formula & symmetry & functional & result \\
\hline
CdSnF6 & P4/mmm, #123 & r2SCAN & unit cell volume (Z = 1) 153.7 Å³ \\
AgCuAl2Se4 & Pmm2, #25 & r²SCAN+D4 & volume of the conventional unit cell (Z = 1) 182.0 Å³ \\
In5ScN6 & Cm, #8 & PBE & cell volume (Z = 2) 388.0 Å³ \\
CsPaBr6 & R-3m, #166 & r²SCAN+rVV10 & conventional cell volume (hexagonal axes, Z = 3) 982.6 Å³ \\
delta-AuSn & - & PBEsol & unit cell volume 89.80 Å³; number of formula units Z 2; volume per atom 22.45 Å³ \\
LiTaS3 & Pnma, #62 & PBEsol & unit cell volume 364.5 Å³; number of formula units Z 4 \\
Al7P2Bi3Sb2 & R3m & LDA & unit cell volume (hexagonal axes, 42 atoms) 1125 Å³ \\
LaPt3 & R-3m, #166 & r2SCAN & volume of the unit cell (hexagonal axes) 695.9 Å³; number of atoms in the cell 36 \\
BaSr3ZnAu & Pmm2, #25 & PBEsol & volume of the unit cell (6 atoms) 226.1 Å³ \\
B2NP & P3m1, #156 & PET-OMat-S (machine-learned potential) & cell volume V 35.22 Å³; number of formula units Z 1 \\
Ge4SiC5 & R3m, #160 & r²SCAN+rVV10 & conventional cell volume (hexagonal axes) 376.6 Å³; number of formula units Z 3; volume per atom 12.55 Å³ \\
Li2MgCd & F-43m, #216 & r2SCAN & conventional cell volume (16 atoms) 307.7 Å³ \\
HgCd3STe3 & R3m, #160 & OFR2 & unit cell volume (hexagonal axes) 764.6 Å³; number of formula units Z 3 \\
La2YPd2 & P4/mbm, #127 & r2SCAN & unit-cell volume 264.7 Å³; number of formula units Z 2 \\
Cd5ZnSSe5 & Pm, #6 & PET-OMat-S (machine-learned potential) & unit cell volume (12 atoms) 337.4 Å³ \\
Cu2MnHfS4 & Pc, #7 & r²SCAN+rVV10 & unit cell volume (32 atoms) 572.8 Å³ \\
LaIn3 & Pm-3m, #221 & r2SCAN & unit cell volume (Z = 1) 108.7 Å³; volume per atom 27.18 Å³ \\
copper thiochromite (CuCr2S4) & I41/amd, #141 & SevenNet-0 (machine-learned potential) & volume of the unit cell 478.3 Å³; number of formula units Z 4; volume per atom 17.08 Å³ \\
TiPdZn & I4mm & r2SCAN & unit-cell volume (6 atoms) 89.52 Å³ \\
Ti2WIn & P4/mmm, #123 & r2SCAN & cell volume 69.63 Å³; number of atoms in the cell 4 \\
CsGe6Nb24Te24 & P2/m & r²SCAN+rVV10 & cell volume (55 atoms) 1483 Å³ \\
LiBa2OsO6 & Fm-3m & r2SCAN & unit cell volume (40 atoms) 531.2 Å³ \\
Ti6GeSi2 & P-62m, #189 & r2SCAN & conventional cell volume (Z = 1) 142.7 Å³ \\
KV2O4(IO3)3 & Ima2, #46 & SCAN & cell volume V (76 atoms) 1125 Å³ \\
Cu2InAlTe4 & I-42m, #121 & HSE06 & conventional cell volume (16 atoms) 464.7 Å³ \\
Mn2FeCo2 & I4/mmm, #139 & r2SCAN & unit cell volume 120.5 Å³; number of formula units Z 2; volume per atom 12.05 Å³ \\
YZn2P2 & P-3m1, #164 & r2SCAN & cell volume (5 atoms) 92.45 Å³ \\
MgPbSe2 & R-3m, #166 & PBE & conventional cell volume (hexagonal axes) 310.6 Å³; number of atoms in the cell 12; volume per atom 25.88 Å³ \\
SrTa4O11 & P6322, #182 & r2SCAN & unit cell volume (32 atoms) 419.8 Å³; volume per atom 13.12 Å³ \\
KBaBi & P-62m, #189 & MS2 & conventional cell volume 383.7 Å³; number of atoms in the cell 9 \\
TlCaSbBr6 & P312 & PBEsol & cell volume 322.9 Å³; number of atoms in the cell 9 \\
K6Yb3P5S20 & C2/c & r²SCAN+D3 & unit cell volume (272 atoms) 7485 Å³; volume per atom 27.52 Å³ \\